compound  method  Si 2p chemical shift for the right-hand atom [eV]
oxygen-bridged silicon dimer capped with hydrogen on the left and fluorine on the right  VASP (PBE, half hole)  1.91